r2SCAN meta-GGA predicts that AuLa2Ge3 [No. 44] has a mean Bader charge (La) of 1.55 e, a mean Bader charge (Au) of -1.17 e and a mean Bader charge (Ge) of -0.64 e.

r2SCAN+rVV10 predicts that ThGaLiCl6 [No. 163] has a mean Bader charge (Li) of 0.92 e, a mean Bader charge (Ga) of 0.79 e, a mean Bader charge (Th) of 2.62 e and a mean Bader charge (Cl) of -0.72 e.

r2SCAN meta-GGA gives V3Cr2Ga3 [Imm2] a mean Bader charge (V) of 0.65 e, a mean Bader charge (Cr) of 0.08 e and a mean Bader charge (Ga) of -0.70 e.

r2SCAN meta-GGA predicts that AlZr3O [No. 63] has a mean Bader charge (Zr) of 1.00 e, a mean Bader charge (Al) of -1.51 e and a mean Bader charge (O) of -1.49 e.

r2SCAN meta-GGA gives IrRhZrSc [No. 216] a mean Bader charge (Sc) of 1.61 e, a mean Bader charge (Zr) of 1.69 e, a mean Bader charge (Rh) of -1.30 e and a mean Bader charge (Ir) of -1.99 e.

r2SCAN meta-GGA predicts that CaSrGeS4 [No. 11] has a mean Bader charge (Sr) of 1.59 e, a mean Bader charge (Ca) of 1.56 e, a mean Bader charge (Ge) of 1.43 e and a mean Bader charge (S) of -1.15 e.

r2SCAN meta-GGA predicts that Sn2Pd4MgLi [No. 166] has a mean Bader charge (Li) of 0.86 e, a mean Bader charge (Mg) of 1.61 e, a mean Bader charge (Pd) of -0.83 e and a mean Bader charge (Sn) of 0.43 e.

r2SCAN+rVV10 gives RhCaNaCl6 [No. 163] a mean Bader charge (Na) of 0.89 e, a mean Bader charge (Ca) of 1.60 e, a mean Bader charge (Rh) of 1.04 e and a mean Bader charge (Cl) of -0.59 e.